Simulation summary

| formula | space group | method | volume of the unit cell (hexagonal axes) [Å³] | number of formula units Z | volume per atom [Å³] |
|---|---|---|---|---|---|
| millerite (NiS) | R3m | MACE-MPA-0 (machine-learned potential) | 251.0 | 9 | 13.94 |